* Ta2Mn3Si (space group P63/mmc): r2SCAN+SOC orbital magnetic moment of tantalum with spins along the a axis -0.009 μ_B
* V2AsN (space group P63/mmc): r2SCAN+SOC V orbital magnetic moment (spin quantization axis along c) -0.015 μ_B, orbital magnetic moment of vanadium with spins along the a axis -0.012 μ_B